Simulation summary

Compound  Symmetry  Case  Theory  Remark  Energy of formation [eV per atom]  expt.
Sc4S3  R-3m  -  rVV10  -  -1.71  -
Al$_8$Pd$_2$Ir  C2/m  -  r²SCAN  -  -0.57  -
CaMgF4  C2/c  -  r²SCAN  -  -4.00  -
In2MoO6  P42/mnm  -  r2SCAN+rVV10  -  -1.95  -
CsIO$_3$  R3m  -  r2SCANh  -  -0.99  CsIO3 (phase not stated): formation enthalpy = -525.9 kJ/mol, or -1.09 eV/atom (298 K)
Nb$_2$CSb MAX phase  -  -  OFR2  -  -0.51  -
TiZr$_2$S$_3$H$_3$Br$_3$  Cm  -  PET-OMat-S+D3(BJ) (machine-learned potential)  -  -1.30  -
Ga4As3N  P-43m  -  r²SCAN  -  -0.28  -
V$_3$BiPb$_3$O$_{12}$  Cc  -  LDA  -  -2.16  -
Co$_5$Mg$_2$Ge$_4$  Fmmm  -  r²SCAN  -  -0.01  -
MnSi$_2$  P4/mmm  -  OFR2  -  -0.30  -
MnInAlS4  I-4  -  r2SCAN+rVV10  -  -1.03  -
Ag$_4$ScY  P4/mmm  -  vdW-DF3-opt2  doubtful: it includes the strain energy of another functional's geometry  -0.34  -
ZnCoZr$_2$  Amm2  -  r²SCAN  -  -0.22  -
In4TeSeS2  Cm  -  PBEsol+D3(BJ)  -  -0.48  -
Ti2MnIn  P4/mmm  -  r²SCAN  -  -0.20  -
Rb2Ni3Se4  Fddd  -  r²SCAN  -  -0.76  -
SnZn$_3$O$_5$  Pmma  -  r2SCAN+rVV10  -  -1.67  -
In$_9$Pt$_{13}$  C2/m  -  r²SCAN  -  -0.53  -
Ta$_3$Pb$_4$NaO$_{12}$  Im$\bar{3}$m  -  MACE-MPA-0 (machine-learned potential)  -  -2.18  -
Al$_5$CoNbTi  P4/mmm  -  PET-OMat-S (machine-learned potential)  -  -0.30  -
Sr3La3AgCo7O21  R3  -  r²SCAN  -  -2.01  -
GaSbSSe$_3$  P1  -  r²SCAN  -  -0.34  -
Zn$_2$GeSiAs$_4$  I$\bar{4}$2m  -  r2SCAN+rVV10  -  -0.21  -
Zr$_3$NbSe$_6$Te$_2$  P3m1  -  r2SCAN+D3(BJ)  -  -1.15  -
Al$_6$Au$_2$Pt  Immm  -  r²SCAN  -  -0.66  -
IrFeY$_2$Si$_2$  P$\bar{4}$m2  -  r²SCAN  -  -0.80  -
CoSrF$_6$  R$\bar{3}$m  -  mBEEF  doubtful: it includes the strain energy of another functional's geometry  -2.70  -
HfPd$_2$O$_6$  P$\bar{3}$1m  -  r²SCAN  -  -1.51  -
NiI$_3$  R$\bar{3}$  -  r2SCAN+D3(BJ)  -  -0.44  -
ZnMgC$_3$  P2/c  superlattice with a 2 + 2 repeat  PET-OMat-S (machine-learned potential)  -  0.33  -
V$_2$ScAgTe$_4$  P2$_1$/m  -  r²SCAN  -  -0.76  -